formula, symmetry, method, result
LiBe2MnN4, Pmn21, PBE, conventional cell volume (16 atoms) 144.0 Å³
P2TeSe, R-3m, optB88-vdW, conventional cell volume (hexagonal axes) 265.2 Å³; number of formula units Z 3; volume per atom 22.10 Å³
Cd2SeTe, R3m, Stillinger-Weber (force field), "conventional cell volume (hexagonal axes, 12 atoms) 368.7 Å³"
thallium indium disulfide-II, R-3m, PBEsol, conventional cell volume (hexagonal axes) 281.2 Å³; number of formula units Z 3
CaLa8Hf15Ir16, P-4m2, r2SCAN, conventional cell volume 902.8 Å³; number of formula units Z 1; volume per atom 22.57 Å³
TiCuH, P4/nmm, r2SCAN, conventional cell volume 61.14 Å³; number of atoms in the cell 6
NaLi2MnO4, Pmn2_1, r²SCAN+U, conventional cell volume 181.0 Å³; number of atoms in the cell 16
Na3MnPu2Te6, C2/m, r²SCAN+rVV10, conventional cell volume (24 atoms) 733.7 Å³; volume per atom 30.57 Å³
TaRuCu3Pt, R3m, r2SCAN, "conventional cell volume (hexagonal axes, 18 atoms) 242.1 Å³"
Sc3Mn2Pd4Pb6, Immm, PBE, conventional cell volume (Z = 2) 663.9 Å³
BiCrGeO5, P2_12_12_1, r²SCAN+U+rVV10, conventional cell volume (32 atoms) 372.2 Å³
ScInYN3, P3m1, PBEsol, conventional cell volume (Z = 1) 75.76 Å³
C18H16O4S2, P21/c, r²SCAN+D3(BJ), conventional cell volume (80 atoms) 789.5 Å³; volume per atom 9.869 Å³
Cu2SiSe3, Cc, r2SCAN, conventional cell volume 495.8 Å³; number of formula units Z 4
Mn3GaB, Pm-3m, r2SCAN, conventional cell volume (5 atoms) 65.35 Å³
SbGa3N4, Cm, r2SCAN, conventional cell volume (16 atoms) 249.2 Å³